First-principles data

formula  space group  theory  hydrostatic piezoelectric coefficient [pC/N]  least principal strain coefficient in a field along the polar axis [pC/N]  largest piezoelectric shear coefficient [pC/N]  largest coupling of a shear thickness vibration [%]
ordered Sc$_{0.5}$Al$_{0.5}$N  Pna2$_{1}$, no. 33  DFT (r2SCAN)  14.2  -19.5  51.8  40.6